| crystal | symmetry | theory | heat of formation [eV per atom] |
|---|---|---|---|
| Lu2PtAl | Amm2 | BEEF-vdW | -0.78 |
| Ni2S3 | Pmmn | r²SCAN+rVV10 | -0.30 |
| Sr3Pt4Ge4 | Immm | r²SCAN | -0.90 |
| Th2Tl3NaSe6 | C2/m, #12 | r²SCAN+rVV10 | -1.35 |